{"compound": "hexagonal Cs6 S4 Sc1", "space_group": "P6₃mc, no. 186", "method": "r2SCAN+rVV10", "electrons outside the atoms per formula unit": 0.17}